{"compound": "Cd4SeTe3", "space_group": "Pm", "system": "-1% biaxial strain in the (001) plane", "method": "HSE", "lowest optical phonon at the zone centre (negative if imaginary) [cm⁻¹]": 29.49}
{"compound": "In4BiSb2Se", "space_group": "I-42m", "method": "r²SCAN", "lowest optical phonon at the zone centre (negative if imaginary) [cm⁻¹]": 33.87}
{"compound": "GaZnAu", "space_group": "P-62m", "method": "PET-OMat-S (machine-learned potential)", "lowest optical phonon at the zone centre (negative if imaginary) [cm⁻¹]": 25.01}
{"compound": "germanium carbide", "space_group": "P42/mnm", "method": "HSE", "lowest optical phonon at the zone centre (negative if imaginary) [cm⁻¹]": 85.39}
{"compound": "Cs5AuO2S", "space_group": "P4/mmm", "method": "SevenNet-l3i5 (machine-learned potential)", "lowest optical phonon at the zone centre (negative if imaginary) [cm⁻¹]": -45.84}
{"compound": "AgAuBr6", "space_group": "R-3", "method": "HSE", "lowest optical phonon at the zone centre (negative if imaginary) [cm⁻¹]": 42.19}
{"compound": "Ca2Sc2O5", "space_group": "P4/mmm", "method": "rigid-ion Morse (force field)", "lowest optical phonon at the zone centre (negative if imaginary) [cm⁻¹]": -105.0}
{"compound": "SnLi2MgTe4", "space_group": "I-4", "method": "GGA-PBEsol", "lowest optical phonon at the zone centre (negative if imaginary) [cm⁻¹]": 36.20, "mean electronic relative permittivity": 6.974, "long-wavelength refractive index (mean over directions)": 2.641}